DFT results

Calculations on the uranium niobium oxide UNb2O7 [No. 63] with r2SCAN+U yield an interband imaginary permittivity ε″ at 3 eV of 0.51 and an interband imaginary permittivity ε″ at 5 eV of 6.5.

With r2SCAN, we obtain for Ni5GaSi [P4/mmm] an interband imaginary permittivity ε″ at 0.5 eV of 52, an interband imaginary permittivity ε″ at 0.75 eV of 44, an interband imaginary permittivity ε″ at 1 eV of 63, an interband imaginary permittivity ε″ at 1.25 eV of 49, an interband imaginary permittivity ε″ at 1.5 eV of 38 and an interband imaginary permittivity ε″ at 2 eV of 17.

Calculations on the hafnium zinc antimonide Hf6ZnSb2 [No. 189] with r2SCAN yield an interband imaginary permittivity ε″ at 3 eV of 13 and an interband imaginary permittivity ε″ at 5 eV of 9.8.

Calculations on HoCuGe [P63/mmc] with r2SCAN yield an interband imaginary permittivity ε″ at 3 eV of 8.1 and an interband imaginary permittivity ε″ at 5 eV of 10.

Calculations on Ca3AuSi3 [C2/m] with r2SCAN yield an interband imaginary permittivity ε″ at 3 eV of 13 and an interband imaginary permittivity ε″ at 5 eV of 6.4.

With r2SCAN+rVV10, we obtain for the barium strontium copper antimonide BaSrCu2Sb2 [No. 164] an interband imaginary permittivity ε″ at 0.5 eV of 0.13, an interband imaginary permittivity ε″ at 0.75 eV of 0.01, an interband imaginary permittivity ε″ at 1 eV of 0.08, an interband imaginary permittivity ε″ at 1.25 eV of 0.59, an interband imaginary permittivity ε″ at 1.5 eV of 5.3 and an interband imaginary permittivity ε″ at 2 eV of 19.

With r2SCAN, we obtain for Rh4Cu5 [I4/mmm] an interband imaginary permittivity ε″ at 3 eV of 13 and an interband imaginary permittivity ε″ at 5 eV of 5.1.

With r2SCAN, we obtain for the nickel copper antimonide Ni6Cu5Sb [No. 10] an interband imaginary permittivity ε″ at 3 eV of 10 and an interband imaginary permittivity ε″ at 5 eV of 7.1.

With r2SCAN, we obtain for the magnesium manganese gallium carbide MgMn4GaC2 [No. 187] an interband imaginary permittivity ε″ at 3 eV of 12 and an interband imaginary permittivity ε″ at 5 eV of 12.

With r2SCAN+rVV10, we obtain for AgCuAs2Se4 [No. 42] an interband imaginary permittivity ε″ at 0.5 eV of 114, an interband imaginary permittivity ε″ at 0.75 eV of 84, an interband imaginary permittivity ε″ at 1 eV of 54, an interband imaginary permittivity ε″ at 1.25 eV of 31, an interband imaginary permittivity ε″ at 1.5 eV of 21 and an interband imaginary permittivity ε″ at 2 eV of 13.

Calculations on intermetallic Pd2AuSn2 [No. 156] with r2SCAN yield an interband imaginary permittivity ε″ at 0.5 eV of 52, an interband imaginary permittivity ε″ at 0.75 eV of 31, an interband imaginary permittivity ε″ at 1 eV of 28, an interband imaginary permittivity ε″ at 1.25 eV of 27, an interband imaginary permittivity ε″ at 1.5 eV of 32 and an interband imaginary permittivity ε″ at 2 eV of 22.

With r2SCAN, we obtain for intermetallic YSc2Rh4Zn [No. 166] an interband imaginary permittivity ε″ at 0.5 eV of 45, an interband imaginary permittivity ε″ at 0.75 eV of 58, an interband imaginary permittivity ε″ at 1 eV of 47, an interband imaginary permittivity ε″ at 1.25 eV of 37, an interband imaginary permittivity ε″ at 1.5 eV of 20 and an interband imaginary permittivity ε″ at 2 eV of 13.

With r2SCAN, we obtain for intermetallic Mg6Pd2Sn [No. 71] an interband imaginary permittivity ε″ at 3 eV of 7.6 and an interband imaginary permittivity ε″ at 5 eV of 3.1.

Calculations on the tin tantalum sulfide Sn2TaS2 [No. 194] with r2SCAN+rVV10 yield an interband imaginary permittivity ε″ at 3 eV of 12 and an interband imaginary permittivity ε″ at 5 eV of 8.7.

With r2SCAN, we obtain for intermetallic CaMgAg4Ga2 [No. 166] an interband imaginary permittivity ε″ at 3 eV of 13 and an interband imaginary permittivity ε″ at 5 eV of 3.6.

With r2SCAN, we obtain for intermetallic Y4IrIn3 [No. 123] an interband imaginary permittivity ε″ at 3 eV of 12 and an interband imaginary permittivity ε″ at 5 eV of 8.3.

Calculations on intermetallic MgCuAgAl [No. 216] with r2SCAN yield an interband imaginary permittivity ε″ at 3 eV of 11 and an interband imaginary permittivity ε″ at 5 eV of 3.5.

With r2SCAN, we obtain for Mg2Pt2Zn3 [C2/m] an interband imaginary permittivity ε″ at 0.5 eV of 83, an interband imaginary permittivity ε″ at 0.75 eV of 53, an interband imaginary permittivity ε″ at 1 eV of 37, an interband imaginary permittivity ε″ at 1.25 eV of 23, an interband imaginary permittivity ε″ at 1.5 eV of 15 and an interband imaginary permittivity ε″ at 2 eV of 9.0.

With r2SCAN, we obtain for intermetallic Ba2Pd3Ga4Sn [No. 115] an interband imaginary permittivity ε″ at 3 eV of 8.2 and an interband imaginary permittivity ε″ at 5 eV of 5.4.

With r2SCAN, we obtain for intermetallic Nb2Ru2Zn [No. 63] an interband imaginary permittivity ε″ at 0.5 eV of 53, an interband imaginary permittivity ε″ at 0.75 eV of 49, an interband imaginary permittivity ε″ at 1 eV of 35, an interband imaginary permittivity ε″ at 1.25 eV of 33, an interband imaginary permittivity ε″ at 1.5 eV of 31 and an interband imaginary permittivity ε″ at 2 eV of 33.

Calculations on the strontium calcium indium nitride SrCaInN [No. 63] with r2SCAN yield an interband imaginary permittivity ε″ at 0.5 eV of 62, an interband imaginary permittivity ε″ at 0.75 eV of 11, an interband imaginary permittivity ε″ at 1 eV of 6.2, an interband imaginary permittivity ε″ at 1.25 eV of 5.1, an interband imaginary permittivity ε″ at 1.5 eV of 4.8 and an interband imaginary permittivity ε″ at 2 eV of 10.

Calculations on intermetallic Rh6PdPt [No. 12] with r2SCAN yield an interband imaginary permittivity ε″ at 3 eV of 14 and an interband imaginary permittivity ε″ at 5 eV of 3.9.

With r2SCAN, we obtain for intermetallic Rh2Be7 [No. 63] an interband imaginary permittivity ε″ at 3 eV of 11 and an interband imaginary permittivity ε″ at 5 eV of 6.9.

With r2SCAN, we obtain for YPt2Zn5 [Immm] an interband imaginary permittivity ε″ at 0.5 eV of 89, an interband imaginary permittivity ε″ at 0.75 eV of 72, an interband imaginary permittivity ε″ at 1 eV of 50, an interband imaginary permittivity ε″ at 1.25 eV of 33, an interband imaginary permittivity ε″ at 1.5 eV of 25 and an interband imaginary permittivity ε″ at 2 eV of 15.

With r2SCAN, we obtain for intermetallic YIrAl [No. 62] an interband imaginary permittivity ε″ at 3 eV of 17 and an interband imaginary permittivity ε″ at 5 eV of 6.6.

With r2SCAN, we obtain for intermetallic Mg2AgAu [No. 123] an interband imaginary permittivity ε″ at 0.5 eV of 52, an interband imaginary permittivity ε″ at 0.75 eV of 29, an interband imaginary permittivity ε″ at 1 eV of 27, an interband imaginary permittivity ε″ at 1.25 eV of 23, an interband imaginary permittivity ε″ at 1.5 eV of 18 and an interband imaginary permittivity ε″ at 2 eV of 19.

With r2SCAN, we obtain for intermetallic HfRhPt4 [No. 12] an interband imaginary permittivity ε″ at 0.5 eV of 118, an interband imaginary permittivity ε″ at 0.75 eV of 76, an interband imaginary permittivity ε″ at 1 eV of 52, an interband imaginary permittivity ε″ at 1.25 eV of 41, an interband imaginary permittivity ε″ at 1.5 eV of 33 and an interband imaginary permittivity ε″ at 2 eV of 23.

With r2SCAN, we obtain for Zr3Ru3SiP2 [P-62m] an interband imaginary permittivity ε″ at 3 eV of 21 and an interband imaginary permittivity ε″ at 5 eV of 9.9.

Calculations on MgZn4Sn [F-43m] with r2SCAN yield an interband imaginary permittivity ε″ at 0.5 eV of 195, an interband imaginary permittivity ε″ at 0.75 eV of 127, an interband imaginary permittivity ε″ at 1 eV of 93, an interband imaginary permittivity ε″ at 1.25 eV of 61, an interband imaginary permittivity ε″ at 1.5 eV of 40 and an interband imaginary permittivity ε″ at 2 eV of 16.

With r2SCAN, we obtain for intermetallic CaYCu2 [No. 225] an interband imaginary permittivity ε″ at 3 eV of 5.9 and an interband imaginary permittivity ε″ at 5 eV of 7.1.

Calculations on intermetallic BaNi2Zn [No. 166] with r2SCAN yield an interband imaginary permittivity ε″ at 0.5 eV of 23, an interband imaginary permittivity ε″ at 0.75 eV of 20, an interband imaginary permittivity ε″ at 1 eV of 16, an interband imaginary permittivity ε″ at 1.25 eV of 15, an interband imaginary permittivity ε″ at 1.5 eV of 18 and an interband imaginary permittivity ε″ at 2 eV of 14.

With r2SCAN, we obtain for intermetallic BaMg3Zn [No. 11] an interband imaginary permittivity ε″ at 0.5 eV of 73, an interband imaginary permittivity ε″ at 0.75 eV of 51, an interband imaginary permittivity ε″ at 1 eV of 39, an interband imaginary permittivity ε″ at 1.25 eV of 33, an interband imaginary permittivity ε″ at 1.5 eV of 26 and an interband imaginary permittivity ε″ at 2 eV of 16.